First-principles data

* AgRuMgSi (F-43m): PBEsol Debye temperature (elastic) 264.4 K
* CdKRbTe2 (I-4m2): PBEsol Debye temperature (elastic) 104.0 K
* AlB3P2As2 (P3m1): HSEsol Debye temperature (elastic) 648.5 K
* ZnMgSe2 (Pm): PET-OMat-S+D3(BJ) (machine-learned potential) Debye temperature (elastic) 249.0 K
* TiCaN2O8 (P-3): PBEsol Debye temperature (elastic) 559.3 K
* Sc2CuAl (P4/mmm): PBEsol Debye temperature (elastic) 430.5 K
* TiMgK2Te4 (I-42m): PBEsol Debye temperature (elastic) 164.5 K
* GaAl5P5As (Pmm2): SevenNet-l3i5 (machine-learned potential) Debye temperature (elastic) 449.2 K